First-principles data

Compound & Method & Remark & Result \\
\hline
amorphous Zr63Ti27Al10 & DFT (r2SCAN) & a learned potential made the glass & harmonic specific heat at 100 K 0.227 J g⁻¹ K⁻¹; harmonic specific heat at 150 K 0.279 J g⁻¹ K⁻¹; harmonic specific heat at 200 K 0.303 J g⁻¹ K⁻¹; harmonic specific heat at 250 K 0.316 J g⁻¹ K⁻¹; harmonic specific heat at 300 K 0.323 J g⁻¹ K⁻¹; harmonic specific heat at 400 K 0.331 J g⁻¹ K⁻¹ \\
amorphous Ba$_{0.45}$Te$_{0.55}$O$_{1.55}$ & r²SCAN+rVV10 & a learned potential made the glass & harmonic specific heat at 500 K 0.372 J g⁻¹ K⁻¹; harmonic specific heat at 600 K 0.381 J g⁻¹ K⁻¹ \\
amorphous W$_{0.67}$N$_{0.28}$P$_{0.05}$ & DFT (r2SCAN) & a learned potential made the glass & harmonic specific heat at 100 K 0.0992 J g⁻¹ K⁻¹; harmonic specific heat at 150 K 0.126 J g⁻¹ K⁻¹; harmonic specific heat at 200 K 0.144 J g⁻¹ K⁻¹; harmonic specific heat at 250 K 0.156 J g⁻¹ K⁻¹; harmonic specific heat at 300 K 0.164 J g⁻¹ K⁻¹; harmonic specific heat at 400 K 0.175 J g⁻¹ K⁻¹ \\
amorphous H50B20N18C12 at 2.376 g/cm³ & r²SCAN+rVV10 & a learned potential made the glass; the glass is under strong stress & harmonic specific heat at 100 K 0.153 J g⁻¹ K⁻¹; harmonic specific heat at 150 K 0.335 J g⁻¹ K⁻¹; harmonic specific heat at 200 K 0.546 J g⁻¹ K⁻¹; harmonic specific heat at 250 K 0.770 J g⁻¹ K⁻¹; harmonic specific heat at 300 K 0.999 J g⁻¹ K⁻¹; harmonic specific heat at 400 K 1.43 J g⁻¹ K⁻¹ \\
amorphous C$_{3}$H$_{2}$ (mass density 2.467 g cm⁻³) & r²SCAN+rVV10 & a learned potential made the glass; the glass is under strong stress & harmonic specific heat at 500 K 1.52 J g⁻¹ K⁻¹; harmonic specific heat at 600 K 1.80 J g⁻¹ K⁻¹ \\
amorphous Mo56Ni32Nb12 & DFT (r2SCAN) & a learned potential made the glass & harmonic specific heat at 100 K 0.183 J g⁻¹ K⁻¹; harmonic specific heat at 150 K 0.235 J g⁻¹ K⁻¹; harmonic specific heat at 200 K 0.260 J g⁻¹ K⁻¹; harmonic specific heat at 250 K 0.272 J g⁻¹ K⁻¹; harmonic specific heat at 300 K 0.280 J g⁻¹ K⁻¹; harmonic specific heat at 400 K 0.288 J g⁻¹ K⁻¹ \\
amorphous In$_{0.33}$Ga$_{0.26}$Sn$_{0.22}$Zn$_{0.19}$O$_{1.52}$ & r²SCAN+rVV10 & a learned potential made the glass & harmonic specific heat at 100 K 0.181 J g⁻¹ K⁻¹; harmonic specific heat at 150 K 0.263 J g⁻¹ K⁻¹; harmonic specific heat at 200 K 0.326 J g⁻¹ K⁻¹; harmonic specific heat at 250 K 0.373 J g⁻¹ K⁻¹; harmonic specific heat at 300 K 0.408 J g⁻¹ K⁻¹; harmonic specific heat at 400 K 0.451 J g⁻¹ K⁻¹ \\
amorphous Ta58Y34Zr8 oxide & r²SCAN+rVV10 & a learned potential made the glass & harmonic specific heat at 500 K 0.392 J g⁻¹ K⁻¹; harmonic specific heat at 600 K 0.405 J g⁻¹ K⁻¹ \\